DFT results

trigonal cesium nitrate(10-10) surface, O-terminated, with O, O and 2 N beneath, from the bulk band edges by HSE06 => surface electron affinity (EA) 1.87 eV
Gd3NbO7(011) surface [No. 63], O-terminated, with 2 O beneath, from the bulk band edges by HSE06 => surface electron affinity (EA) 2.69 eV
Sr3Al4O9 [P-1], (010) surface, ending in Sr over O, from the bulk band edges by HSE06 => surface electron affinity (EA) 0.13 eV
BaLa2MnS5(101) surface [No. 140], terminated by half a plane of S, with S and La beneath, from the bulk band edges by HSE06 => surface electron affinity (EA) 3.69 eV
RbC2N7O6(010) surface [No. 2], O-terminated, with O and N beneath, from the bulk band edges by HSE06 => surface electron affinity (EA) 4.14 eV
VO3(100) surface [No. 12], O-terminated, with O beneath, from the bulk band edges by r2SCAN+rVV10 => surface electron affinity (EA) 6.50 eV
Cd5HgTe6(100) surface [No. 5], 20.7 Å film by GGA-PBEsol => surface electron affinity (EA) 4.30 eV
La2ScAlS6 [P21/c], (10-1) surface, ending in S over S and S, from the bulk band edges by HSE06 => surface electron affinity (EA) 3.48 eV
Sr2InTaO6(11-1) surface [No. 12], Sr2O2-terminated, with O beneath, from the bulk band edges by HSE06 => surface electron affinity (EA) -0.48 eV
HgZn2Te3(100) surface [No. 119], 6.6 Å film by HSE06 => surface electron affinity (EA) 3.50 eV
berthierite (FeSb2S4), (001) facet, S-terminated, with S and Fe beneath, from the bulk band edges by r²SCAN => surface electron affinity (EA) 4.82 eV
Rb2UO2Cl4·2H2O [P-1], (001) surface, ending in OH over ClH, from the bulk band edges by r²SCAN => surface electron affinity (EA) 5.11 eV
PZT 25/75(100) surface [No. 107], ZrTi3O8-terminated, with Pb4O4 beneath, from the bulk band edges by HSE06 => surface electron affinity (EA) 2.63 eV
bismuth(III) carbonate(111) surface [No. 199], terminated by 3 O, with 3 O and BiC3O3 beneath, from the bulk band edges by HSE06 => surface electron affinity (EA) 2.97 eV
Mg2CdSe3(101) surface [No. 9], Mg2CdSe3-terminated, with Mg2CdSe3 beneath, from the bulk band edges by r2SCAN+rVV10 => surface electron affinity (EA) 3.95 eV
Mg2TaN3(110) surface [No. 36], MgN-terminated, with MgTaN beneath, from the bulk band edges by r²SCAN => surface electron affinity (EA) 1.68 eV
Hg2(H4TeO6)(H6TeO6)·2H2O(10-1) surface [No. 2], H-terminated, with O (out of HO3), half a plane of H and H beneath, from the bulk band edges by r2SCAN+rVV10 => surface electron affinity (EA) 2.92 eV
ordered Ca2Ge0.5Si0.5(0001) surface [No. 166], Ca-terminated, with Ge beneath, from the bulk band edges by HSE06 => surface electron affinity (EA) 2.14 eV
W2MoS4Te2, neutral S vacancy (site 4 of 4) in a sheet, 27-atom cell by HSEsol (remark: doubtful) => electron affinity (EA) 3.67 eV
rocksalt terbium nitride(210) surface, TbN-terminated, with TbN beneath, from the bulk band edges by HSE06 (remark: 4f levels left out) => surface electron affinity (EA) 2.85 eV
ordered Mg0.5Cd0.5Te(11-20) surface [No. 160], 11.4 Å film by HSE12 => surface electron affinity (EA) 3.32 eV
ZnMo2O4(100) surface [No. 227], Mo2O4-terminated, with Zn beneath, from the bulk band edges by r2SCAN+U => surface electron affinity (EA) 2.04 eV
TlBaVO4(100) surface [No. 62], Tl-terminated, with 3 O (out of VO3), V (out of VO3) and Ba2O2 beneath, from the bulk band edges by r²SCAN => surface electron affinity (EA) 2.68 eV
BaMnS2(010) surface [No. 63], S-terminated, with Ba beneath, from the bulk band edges by r2SCAN+rVV10 => surface electron affinity (EA) 3.49 eV